Simulation summary

RhSeBr (P6₃mc, no. 186) was studied in optB86b-vdW, where its total magnetic moment per atom equals 0.0 Bohr magnetons per atom. Within EAM (force field), L11 PtCu (R-3m) (+4.5% uniaxial strain along [0001], other dimensions held) is found to have a lowest optical phonon frequency at Γ (imaginary shown as negative) of 78.62 cm-1.